Calculated properties

* Mg3Pt12Si (P4/mmm): DFT (r2SCAN) ΔHf -0.56 eV per atom
* hexagonal ScCdGa (P6̄m2): DFT-PBEsol ΔHf -0.43 eV per atom